Computed values

| formula | symmetry | theory | result |
|---|---|---|---|
| vanadium nitride (V₃N₂) | R-3c | r²SCAN, harmonic | vibrational entropy S_vib at 298 K (r2SCAN) 79.0 J/(mol K); frequency of the top phonon branch at Γ at the r2SCAN level, ignoring LO-TO splitting 648 cm⁻¹; r2SCAN imaginary soft-mode frequency (most negative value, 0 if none) 0 cm⁻¹; lowest Γ-point optical phonon frequency (r2SCAN, negative if imaginary) 222 cm⁻¹; ⟨ω_ph⟩ (r2SCAN) 392 cm⁻¹; phonon zero-point energy computed with the r2SCAN functional 73.0 meV per atom |
| CaCrLaO₆V | Pc | harmonic phonons (r²SCAN, with PBEsol+U's Born charges) | vibrational entropy S_vib at 298 K (r2SCAN) 192 J/(mol K); harmonic vibrational heat capacity at 298 K calculated with r2SCAN 195 J/(mol K); frequency of the top phonon branch at Γ at the r2SCAN level, ignoring LO-TO splitting 746 cm⁻¹; r2SCAN imaginary soft-mode frequency (most negative value, 0 if none) 0 cm⁻¹; lowest Γ-point optical phonon frequency (r2SCAN, negative if imaginary) 91 cm⁻¹; ⟨ω_ph⟩ (r2SCAN) 345 cm⁻¹ |
| titanium niobium carbide (Ti₃NbC) | C2/m | r²SCAN, harmonic | vibrational entropy S_vib at 298 K (r2SCAN) 123.0 J/(mol K); frequency of the top phonon branch at Γ at the r2SCAN level, ignoring LO-TO splitting 641 cm⁻¹; r2SCAN imaginary soft-mode frequency (most negative value, 0 if none) 0 cm⁻¹; lowest Γ-point optical phonon frequency (r2SCAN, negative if imaginary) 105 cm⁻¹; ⟨ω_ph⟩ (r2SCAN) 272 cm⁻¹; phonon zero-point energy computed with the r2SCAN functional 50.5 meV per atom |
| manganese iron nickel boride (MnFeNi₂B₄) | Imm2 | r²SCAN, harmonic | vibrational entropy S_vib at 298 K (r2SCAN) 124.8 J/(mol K); frequency of the top phonon branch at Γ at the r2SCAN level, ignoring LO-TO splitting 804 cm⁻¹; r2SCAN imaginary soft-mode frequency (most negative value, 0 if none) 0 cm⁻¹; lowest Γ-point optical phonon frequency (r2SCAN, negative if imaginary) 174 cm⁻¹; ⟨ω_ph⟩ (r2SCAN) 405 cm⁻¹; phonon zero-point energy computed with the r2SCAN functional 75.3 meV per atom |
| intermetallic Er₂PtAu | Pmc2₁ | r²SCAN, harmonic | vibrational entropy S_vib at 298 K (r2SCAN) 187.2 J/(mol K); frequency of the top phonon branch at Γ at the r2SCAN level, ignoring LO-TO splitting 136 cm⁻¹; r2SCAN imaginary soft-mode frequency (most negative value, 0 if none) 0 cm⁻¹; lowest Γ-point optical phonon frequency (r2SCAN, negative if imaginary) 61 cm⁻¹; ⟨ω_ph⟩ (r2SCAN) 92 cm⁻¹; phonon zero-point energy computed with the r2SCAN functional 17.1 meV per atom |
| nickel germanide (Ni₁₉Ge₁₂) | C2 | r²SCAN, harmonic | vibrational entropy S_vib at 298 K (r2SCAN) 986 J/(mol K); frequency of the top phonon branch at Γ at the r2SCAN level, ignoring LO-TO splitting 326 cm⁻¹; r2SCAN imaginary soft-mode frequency (most negative value, 0 if none) 0 cm⁻¹; lowest Γ-point optical phonon frequency (r2SCAN, negative if imaginary) 35 cm⁻¹; ⟨ω_ph⟩ (r2SCAN) 180 cm⁻¹; phonon zero-point energy computed with the r2SCAN functional 33.5 meV per atom |
| rhodium zinc germanide (Rh₄Zn₃Ge) | P4/mmm | r²SCAN, harmonic | vibrational entropy S_vib at 298 K (r2SCAN) 254.4 J/(mol K); frequency of the top phonon branch at Γ at the r2SCAN level, ignoring LO-TO splitting 261 cm⁻¹; r2SCAN imaginary soft-mode frequency (most negative value, 0 if none) 0 cm⁻¹; lowest Γ-point optical phonon frequency (r2SCAN, negative if imaginary) 107 cm⁻¹; ⟨ω_ph⟩ (r2SCAN) 171 cm⁻¹; phonon zero-point energy computed with the r2SCAN functional 31.9 meV per atom |
| Y2HfN3 | P-3m1 | r²SCAN, harmonic | vibrational entropy S_vib at 298 K (r2SCAN) 124.2 J/(mol K); frequency of the top phonon branch at Γ at the r2SCAN level, ignoring LO-TO splitting 522 cm⁻¹; r2SCAN imaginary soft-mode frequency (most negative value, 0 if none) 0 cm⁻¹; lowest Γ-point optical phonon frequency (r2SCAN, negative if imaginary) 106 cm⁻¹; ⟨ω_ph⟩ (r2SCAN) 313 cm⁻¹; phonon zero-point energy computed with the r2SCAN functional 58.1 meV per atom |
| magnesium zinc selenide (MgZnSe₂) | P-4m2 | r²SCAN, harmonic | vibrational entropy S_vib at 298 K (r2SCAN) 137.2 J/(mol K); frequency of the top phonon branch at Γ at the r2SCAN level, ignoring LO-TO splitting 307 cm⁻¹; r2SCAN imaginary soft-mode frequency (most negative value, 0 if none) 0 cm⁻¹; lowest Γ-point optical phonon frequency (r2SCAN, negative if imaginary) 77 cm⁻¹; ⟨ω_ph⟩ (r2SCAN) 172 cm⁻¹; phonon zero-point energy computed with the r2SCAN functional 32.1 meV per atom |
| Ag6(TeO6)(O2) | R-3 | r²SCAN, harmonic | vibrational entropy S_vib at 298 K (r2SCAN) 484 J/(mol K); frequency of the top phonon branch at Γ at the r2SCAN level, ignoring LO-TO splitting 978 cm⁻¹; r2SCAN imaginary soft-mode frequency (most negative value, 0 if none) 0 cm⁻¹; lowest Γ-point optical phonon frequency (r2SCAN, negative if imaginary) 37 cm⁻¹; ⟨ω_ph⟩ (r2SCAN) 254 cm⁻¹; phonon zero-point energy computed with the r2SCAN functional 47.1 meV per atom |
| intermetallic CoGa₂Al₆ | P-62m | r²SCAN, harmonic | vibrational entropy S_vib at 298 K (r2SCAN) 260.1 J/(mol K); frequency of the top phonon branch at Γ at the r2SCAN level, ignoring LO-TO splitting 334 cm⁻¹; r2SCAN imaginary soft-mode frequency (most negative value, 0 if none) 0 cm⁻¹; lowest Γ-point optical phonon frequency (r2SCAN, negative if imaginary) 93 cm⁻¹; ⟨ω_ph⟩ (r2SCAN) 209 cm⁻¹; phonon zero-point energy computed with the r2SCAN functional 38.8 meV per atom |
| manganese zinc nitride (Mn₂ZnN) | Cmcm | r²SCAN, harmonic | vibrational entropy S_vib at 298 K (r2SCAN) 102.4 J/(mol K); frequency of the top phonon branch at Γ at the r2SCAN level, ignoring LO-TO splitting 559 cm⁻¹; r2SCAN imaginary soft-mode frequency (most negative value, 0 if none) 0 cm⁻¹; lowest Γ-point optical phonon frequency (r2SCAN, negative if imaginary) 58 cm⁻¹; ⟨ω_ph⟩ (r2SCAN) 258 cm⁻¹; phonon zero-point energy computed with the r2SCAN functional 48.0 meV per atom |
| intermetallic Cs₃Bi₄ | Immm | r²SCAN, harmonic | vibrational entropy S_vib at 298 K (r2SCAN) 441.7 J/(mol K); frequency of the top phonon branch at Γ at the r2SCAN level, ignoring LO-TO splitting 114 cm⁻¹; r2SCAN imaginary soft-mode frequency (most negative value, 0 if none) 0 cm⁻¹; lowest Γ-point optical phonon frequency (r2SCAN, negative if imaginary) 7 cm⁻¹; ⟨ω_ph⟩ (r2SCAN) 52 cm⁻¹; phonon zero-point energy computed with the r2SCAN functional 9.7 meV per atom |
| intermetallic Ni₇PdSn₈ | P-1 | r²SCAN, harmonic | vibrational entropy S_vib at 298 K (r2SCAN) 568 J/(mol K); frequency of the top phonon branch at Γ at the r2SCAN level, ignoring LO-TO splitting 265 cm⁻¹; r2SCAN imaginary soft-mode frequency (most negative value, 0 if none) 0 cm⁻¹; lowest Γ-point optical phonon frequency (r2SCAN, negative if imaginary) 64 cm⁻¹; ⟨ω_ph⟩ (r2SCAN) 151 cm⁻¹; phonon zero-point energy computed with the r2SCAN functional 28.0 meV per atom |
| GePd₈Te₂ | R3c | r²SCAN, harmonic | vibrational entropy S_vib at 298 K (r2SCAN) 472 J/(mol K); frequency of the top phonon branch at Γ at the r2SCAN level, ignoring LO-TO splitting 217 cm⁻¹; r2SCAN imaginary soft-mode frequency (most negative value, 0 if none) 0 cm⁻¹; lowest Γ-point optical phonon frequency (r2SCAN, negative if imaginary) 26 cm⁻¹; ⟨ω_ph⟩ (r2SCAN) 116 cm⁻¹; phonon zero-point energy computed with the r2SCAN functional 21.5 meV per atom |
| intermetallic Hf₂Au | I4/mmm | r²SCAN, harmonic | vibrational entropy S_vib at 298 K (r2SCAN) 135.9 J/(mol K); frequency of the top phonon branch at Γ at the r2SCAN level, ignoring LO-TO splitting 168 cm⁻¹; r2SCAN imaginary soft-mode frequency (most negative value, 0 if none) 0 cm⁻¹; lowest Γ-point optical phonon frequency (r2SCAN, negative if imaginary) 81 cm⁻¹; ⟨ω_ph⟩ (r2SCAN) 103 cm⁻¹; phonon zero-point energy computed with the r2SCAN functional 19.1 meV per atom |
| zirconium zinc oxide (Zr₃ZnO) | Cmcm | r²SCAN, harmonic | vibrational entropy S_vib at 298 K (r2SCAN) 145.0 J/(mol K); frequency of the top phonon branch at Γ at the r2SCAN level, ignoring LO-TO splitting 428 cm⁻¹; r2SCAN imaginary soft-mode frequency (most negative value, 0 if none) 0 cm⁻¹; lowest Γ-point optical phonon frequency (r2SCAN, negative if imaginary) 103 cm⁻¹; ⟨ω_ph⟩ (r2SCAN) 209 cm⁻¹; phonon zero-point energy computed with the r2SCAN functional 38.8 meV per atom |
| mercury indium sulfide (Hg₂In₂S) | R-3m | r²SCAN, harmonic | vibrational entropy S_vib at 298 K (r2SCAN) 260.0 J/(mol K); frequency of the top phonon branch at Γ at the r2SCAN level, ignoring LO-TO splitting 140 cm⁻¹; r2SCAN imaginary soft-mode frequency (most negative value, 0 if none) 0 cm⁻¹; lowest Γ-point optical phonon frequency (r2SCAN, negative if imaginary) 47 cm⁻¹; ⟨ω_ph⟩ (r2SCAN) 85 cm⁻¹; phonon zero-point energy computed with the r2SCAN functional 15.8 meV per atom |
| manganese cobalt ruthenium arsenide (Mn₃Co₂RuAs₃) | Amm2 | r²SCAN, harmonic | vibrational entropy S_vib at 298 K (r2SCAN) 293.4 J/(mol K); frequency of the top phonon branch at Γ at the r2SCAN level, ignoring LO-TO splitting 279 cm⁻¹; r2SCAN imaginary soft-mode frequency (most negative value, 0 if none) 0 cm⁻¹; lowest Γ-point optical phonon frequency (r2SCAN, negative if imaginary) 63 cm⁻¹; ⟨ω_ph⟩ (r2SCAN) 174 cm⁻¹; phonon zero-point energy computed with the r2SCAN functional 32.4 meV per atom |
| YAlO3 | Pnma | r²SCAN, harmonic | vibrational entropy S_vib at 298 K (r2SCAN) 76.5 J/(mol K); frequency of the top phonon branch at Γ at the r2SCAN level, ignoring LO-TO splitting 737 cm⁻¹; r2SCAN imaginary soft-mode frequency (most negative value, 0 if none) 0 cm⁻¹; lowest Γ-point optical phonon frequency (r2SCAN, negative if imaginary) 130 cm⁻¹; ⟨ω_ph⟩ (r2SCAN) 406 cm⁻¹; phonon zero-point energy computed with the r2SCAN functional 75.5 meV per atom |
| tantalum tungsten boride (Ta₃W₂B₁₂) | Immm | r²SCAN, harmonic | vibrational entropy S_vib at 298 K (r2SCAN) 236 J/(mol K); frequency of the top phonon branch at Γ at the r2SCAN level, ignoring LO-TO splitting 940 cm⁻¹; r2SCAN imaginary soft-mode frequency (most negative value, 0 if none) 0 cm⁻¹; lowest Γ-point optical phonon frequency (r2SCAN, negative if imaginary) 91 cm⁻¹; ⟨ω_ph⟩ (r2SCAN) 502 cm⁻¹; phonon zero-point energy computed with the r2SCAN functional 93.4 meV per atom |
| vanadium chromium boride (V₃Cr₂B₆) | Cmmm | r²SCAN, harmonic | vibrational entropy S_vib at 298 K (r2SCAN) 128 J/(mol K); frequency of the top phonon branch at Γ at the r2SCAN level, ignoring LO-TO splitting 905 cm⁻¹; r2SCAN imaginary soft-mode frequency (most negative value, 0 if none) 0 cm⁻¹; lowest Γ-point optical phonon frequency (r2SCAN, negative if imaginary) 169 cm⁻¹; ⟨ω_ph⟩ (r2SCAN) 490 cm⁻¹; phonon zero-point energy computed with the r2SCAN functional 91.1 meV per atom |
| lanthanum zinc nickel oxide (La₂ZnNiO₆) | R-3 | r²SCAN, harmonic | vibrational entropy S_vib at 298 K (r2SCAN) 217 J/(mol K); frequency of the top phonon branch at Γ at the r2SCAN level, ignoring LO-TO splitting 659 cm⁻¹; r2SCAN imaginary soft-mode frequency (most negative value, 0 if none) 0 cm⁻¹; lowest Γ-point optical phonon frequency (r2SCAN, negative if imaginary) 68 cm⁻¹; ⟨ω_ph⟩ (r2SCAN) 317 cm⁻¹; phonon zero-point energy computed with the r2SCAN functional 58.9 meV per atom |
| ZnInGaO₄ (IGZO) | R3m | r²SCAN, harmonic | vibrational entropy S_vib at 298 K (r2SCAN) 136.5 J/(mol K); frequency of the top phonon branch at Γ at the r2SCAN level, ignoring LO-TO splitting 648 cm⁻¹; r2SCAN imaginary soft-mode frequency (most negative value, 0 if none) 0 cm⁻¹; lowest Γ-point optical phonon frequency (r2SCAN, negative if imaginary) 90 cm⁻¹; ⟨ω_ph⟩ (r2SCAN) 346 cm⁻¹; phonon zero-point energy computed with the r2SCAN functional 64.3 meV per atom |
| thallium manganese oxide (Tl₃MnO₄) | P6₃ | harmonic phonons (r²SCAN, with PBEsol+U's Born charges) | vibrational entropy S_vib at 298 K (r2SCAN) 296.0 J/(mol K); harmonic vibrational heat capacity at 298 K calculated with r2SCAN 168.0 J/(mol K); frequency of the top phonon branch at Γ at the r2SCAN level, ignoring LO-TO splitting 794 cm⁻¹; r2SCAN imaginary soft-mode frequency (most negative value, 0 if none) 0 cm⁻¹; lowest Γ-point optical phonon frequency (r2SCAN, negative if imaginary) 33 cm⁻¹; ⟨ω_ph⟩ (r2SCAN) 248 cm⁻¹ |
| tantalum tungsten boride (TaW₂B) | Cmcm | r²SCAN, harmonic | vibrational entropy S_vib at 298 K (r2SCAN) 109.6 J/(mol K); frequency of the top phonon branch at Γ at the r2SCAN level, ignoring LO-TO splitting 602 cm⁻¹; r2SCAN imaginary soft-mode frequency (most negative value, 0 if none) 0 cm⁻¹; lowest Γ-point optical phonon frequency (r2SCAN, negative if imaginary) 99 cm⁻¹; ⟨ω_ph⟩ (r2SCAN) 250 cm⁻¹; phonon zero-point energy computed with the r2SCAN functional 46.5 meV per atom |
| calcium nickel oxide (CaNi₂O₄) | P2₁/m | harmonic phonons (r²SCAN, with PBEsol+U's Born charges) | vibrational entropy S_vib at 298 K (r2SCAN) 116.2 J/(mol K); harmonic vibrational heat capacity at 298 K calculated with r2SCAN 131.6 J/(mol K); frequency of the top phonon branch at Γ at the r2SCAN level, ignoring LO-TO splitting 638 cm⁻¹; r2SCAN imaginary soft-mode frequency (most negative value, 0 if none) 0 cm⁻¹; lowest Γ-point optical phonon frequency (r2SCAN, negative if imaginary) 142 cm⁻¹; ⟨ω_ph⟩ (r2SCAN) 374 cm⁻¹ |
| copper indium oxide (Cu₆InO₈) | Fm-3m | r²SCAN, harmonic | vibrational entropy S_vib at 298 K (r2SCAN) 290 J/(mol K); frequency of the top phonon branch at Γ at the r2SCAN level, ignoring LO-TO splitting 591 cm⁻¹; r2SCAN imaginary soft-mode frequency (most negative value, 0 if none) 0 cm⁻¹; lowest Γ-point optical phonon frequency (r2SCAN, negative if imaginary) 122 cm⁻¹; ⟨ω_ph⟩ (r2SCAN) 344 cm⁻¹; phonon zero-point energy computed with the r2SCAN functional 64.0 meV per atom |